orthorhombic La2Pt4Zn5 (space group Fmmm)
functional: r2SCAN
absorption cross section per unit volume of a small sphere in water from 400 to 700 nm: 19 μm²/μm³
absorption cross section per unit volume of a small sphere in water from 700 to 1350 nm: 5.6 μm²/μm³

cubic EuIrP (space group P213)
functional: r2SCAN
net magnetization: 2.28 μB per atom

AuS (space group C2/m)
functional: r²SCAN+rVV10
average volume per atom: 21.6 Å3/atom

rhombohedral SnZnSi2O6 (space group R3)
functional: rev-vdW-DF2
photon energy at which the absorption coefficient reaches 10 μm⁻¹: 3.047 eV
R at 589 nm: 13.26 %
refractive index n (λ = 589 nm): 2.145
589 nm extinction coefficient: 0.000
refractive index n (λ = 193 nm): 2.050
193 nm extinction coefficient: 0.789

AgTeO2(NO3) (space group Pbcn)
functional: r2SCAN
EFG tensor eigenvalue Vzz for Te: -48.3 ×10²¹ V/m²
Te quadrupolar asymmetry parameter ηQ: 0.42

tetragonal Ag2ScBO4 (space group I-4)
functional: DD-RSH-CAM
theoretical smallest direct gap: 4.179 eV

rhombohedral CsRhTe2 (space group R-3m)
functional: r²SCAN+rVV10
average volume per atom: 30.5 Å3/atom

tetragonal SrMgLiSi2 (space group P42/mmc)
functional: PET-OMat-S (machine-learned potential)
remark: without LO-TO splitting
top zone-centre optical mode: 394 1/cm

monoclinic Li3Pm2YTe6 (space group C2/m)
functional: r²SCAN+rVV10
remark: 4f levels left out
E_above_hull: 0.0 meV atom⁻¹
calculated density: 5.50 g/cm^3
spin-orbit-corrected formation energy per atom: -1.517 eV/atom

monoclinic MgNi2(PO4)2 (space group C2/c)
functional: r²SCAN+U shifted to the HSE06 gap
refractive index extrapolated to infinite wavelength: 1.71
high-frequency relative permittivity: 2.92
refractive index n (λ = 589 nm): 1.73
optical birefringence (λ → ∞): 0.011
birefringence at 589 nm: 0.012
Abbe number Vd: 54

trigonal Zn3SnSe5 (space group P3m1)
functional: r²SCAN+rVV10
calculated density: 5.53 g/cm^3
energy relative to competing phases: 18 meV atom⁻¹
atomisation energy per atom: 3.13 eV/atom
DOS at EF: 0.06 per eV per atom

Mg3V2O8 (space group C2/m)
functional: r2SCAN
rigidity modulus: 72 GPa
E: 182 GPa

trigonal RaMg2Sb2 (space group P-3m1)
functional: r²SCAN+rVV10
EFG tensor eigenvalue Vzz for Ra: -8.24 ×10²¹ V/m²
Ra quadrupolar asymmetry parameter ηQ: 0.00
EFG tensor eigenvalue Vzz for Mg: -0.019 ×10²¹ V/m²
Mg quadrupolar asymmetry parameter ηQ: 0.00
Mg quadrupolar coupling constant CQ (absolute value): 0.093 MHz
highest Mg NQR frequency: 0.028 MHz

tetragonal Ti2CoPt (space group P4/mmm)
functional: r2SCAN
Ti-site μ_spin magnitude (incl. SOC): 0.39 μ_B
Co-site μ_spin magnitude (incl. SOC): 1.38 μ_B
total ms (with SOC): 0.17 μB per formula unit

monoclinic Y6SiSe5 (space group C2/m)
functional: r2SCAN
compression modulus: 78 GPa

triclinic C7H7Cl5Ru (space group P-1)
functional: HSE06
theoretical electronic band gap: 3.57 eV

MnRh3Ir12 (space group P4/mmm)
functional: r2SCAN
first-neighbor distance r(Ir–Ir): 2.70 Å
dNN(Mn–Ir): 2.70 Å
dNN(Rh–Ir): 2.70 Å

tetragonal Y2TiGe2 (space group P4/mbm)
functional: r2SCAN
4d-projected local density of states at the Fermi level per eV per yttrium atom: 0.43
3d-projected local density of states at the Fermi level per eV per titanium atom: 0.95
4s-projected local density of states at the Fermi level per eV per germanium atom: 0.004
4p-projected local density of states at the Fermi level per eV per germanium atom: 0.10

orthorhombic GeAsSe (space group Pnna), neutral vacancy on the Ge sublattice, Ge-rich chemical potential, lattice site 4c, frac. coords. [0.25, 0, 0.23]
functional: r²SCAN+rVV10
total magnetic moment change ΔM: 0.0 μ_B

orthorhombic La2MnScSe5 (space group Cmc21)
functional: r2SCAN
density of states at the Fermi level: 0.48 per eV per atom

Ni2MnSnO6 (space group R3)
functional: r²SCAN+U
rigidity modulus: 103 GPa
E: 264 GPa
ν: 0.29
calculated density: 6.29 g/cm^3
hydrostatic bulk modulus: 206 GPa
Ranganathan–Ostoja-Starzewski anisotropy index: 0.07

monoclinic Rb6Br5 (space group C2/m)
functional: r²SCAN+rVV10
number of interstitial electrons per formula unit: 0.47

rhombohedral Nb2CrMn3 (space group R-3m)
functional: r²SCAN + spin-orbit coupling
orbital moment per Cr atom (M ∥ c): -0.021 μ_B

triclinic Pd2Cd (space group P-1)
functional: PBEsol
average volume per atom: 15.8 Å3/atom